Compound & Space group & Method & Unit cell volume (8 atoms) [Å³] & Volume per atom [Å³] \\
\hline
sulvanite VCu$_3$S$_4$ & #215 & HSE06+D3 & 150.2 & 18.77 \\